Simulation summary

| Crystal | Symmetry | Theory | States at the Fermi level [per eV per atom] |
|---|---|---|---|
| La5Si2P2 | Cmce | r²SCAN+rVV10 | 0.84 |